Crystal	Space group	Functional	Result
CdGe<sub>2</sub>O<sub>2</sub>Br<sub>2</sub>	C2/m, no. 12	r2SCAN+rVV10	unit cell volume 288.3 Å³; number of atoms in the cell 14
Ti<sub>4</sub>W	R-3m, no. 166	optB88-vdW	unit cell volume (hexagonal axes) 249.5 Å³; number of formula units Z 3
KNbO<sub>3</sub>	P4mm, no. 99	PET-MAD-S 1.6 (machine-learned potential)	unit cell volume 65.38 Å³; number of formula units Z 1
C<sub>10</sub>H<sub>14</sub>O<sub>4</sub>Ni	P-1, no. 2	r2SCAN+rVV10	unit cell volume (29 atoms) 249.3 Å³
Ag<sub>12</sub>InAl<sub>11</sub>Se<sub>12</sub>S<sub>12</sub>	P1, no. 1	r2SCANh	unit cell volume 1107 Å³; number of formula units Z 1
Al8As4GaInP6	Pm	r²SCAN	unit cell volume 437.4 Å³; number of formula units Z 1
MoIr<sub>2</sub>	Cmcm, no. 63	r²SCAN	unit cell volume 174.1 Å³; number of formula units Z 4; volume per atom 14.51 Å³
La2NiAg	R3m	GGA-PBEsol	unit cell volume (hexagonal axes, 12 atoms) 318.2 Å³; volume per atom 26.52 Å³
Ta<sub>2</sub>C	Fd-3m, no. 227	GGA-PBE	unit cell volume 673.0 Å³; number of atoms in the cell 48
AuCuO<sub>2</sub>	R-3m, no. 166	MACE-MPA-0 (machine-learned potential)	unit cell volume (hexagonal axes, 12 atoms) 175.1 Å³
LaGaTe<sub>2</sub>	Pmc2<sub>1</sub>, no. 26	PET-OMat-S (machine-learned potential)	unit cell volume 238.8 Å³; number of formula units Z 2; volume per atom 29.85 Å³
HfGe	Pnma, no. 62	HSE	unit cell volume (Z = 4) 145.6 Å³